We ran DFT (r2SCAN) on CeEr3S6 [P21/m] and found that its mean electron mass is 0.77 electron masses.

When Sc3DyLi4Se8 [R-3m] is calculated with DFT (r2SCAN), the mean electron mass is 0.67 electron masses.